1. Nb₀.₅Ta₀.₅Al₃ (I4/mmm, #139), disordered solid solution: r²SCAN heat of formation -0.4 eV atom⁻¹